{"compound": "double perovskite lanthanum zinc titanate(001) surface", "system": "outermost layer a half layer of La2O2, subsurface 2 O, ZnTi, 2 O, La2O2 and 2 O, from the bulk band edges", "method": "DFT-r2SCAN", "surface ionisation energy [eV]": 4.02}
{"compound": "Ga2Te5", "space_group": "I4/m", "system": "Cr substituting for Ga, 1 in 8", "method": "r2SCAN+rVV10", "total magnetization of the cell [μ_B]": 3, "maximum atom-resolved spin moment [μ_B]": 3.414}
{"compound": "La6P2OSe3", "space_group": "C2/m", "method": "DFT-HSE06", "computed energy gap [eV]": 0.00}
{"compound": "W5Ag", "space_group": "Cmmm", "system": "+2% biaxial strain in the (001) plane", "method": "optB88-vdW", "computed energy gap [eV]": 0.00}
{"compound": "Ti2Zr4C3S3", "space_group": "C2/c", "method": "DFT-r2SCAN", "DOS(EF) [per eV per atom]": 0.20}
{"compound": "AgNa3F7", "space_group": "Cm", "method": "r2SCAN shifted to the HSE06 gap", "n (λ = 589 nm, E at 50° to a)": 1.89, "principal refractive index at 589 nm (axis inclined 18° to c)": 2.08, "real part of the refractive index for E ∥ b at 589 nm": 2.27}
{"compound": "BaAgAuIn", "space_group": "R3m", "method": "DFT-r2SCAN", "avg. Bader charge (Ba) [e]": 1.31, "avg. Bader charge (Ag) [e]": -0.46, "avg. Bader charge (Au) [e]": -1.02, "avg. Bader charge (In) [e]": 0.17}
{"compound": "TiWO3", "space_group": "C2/m", "system": "(001) surface, 13.3 Å film", "method": "DFT-r2SCAN", "WF [eV]": 2.93}
{"compound": "HfNbSi4C6", "space_group": "Cm", "method": "DFT-PBEsol", "ΔEf [eV atom⁻¹]": 0.01}
{"compound": "Ir3W", "space_group": "Pmmn", "method": "DFT-r2SCAN", "EFG tensor eigenvalue Vzz for W [×10²¹ V/m²]": 5.80, "EFG asymmetry (W)": 0.09}
{"compound": "Sn2InAgSe6", "space_group": "C2/c", "method": "r2SCAN+rVV10", "average volume per atom [A^3/atom]": 28.6}
{"compound": "Ba5Sb4(001) on top of KCl(100)", "method": "r2SCAN+rVV10 with HSE06 band edges", "VBO (Ba5Sb4 − KCl) [eV]": 5.41, "CBO (Ba5Sb4 − KCl) [eV]": -0.47}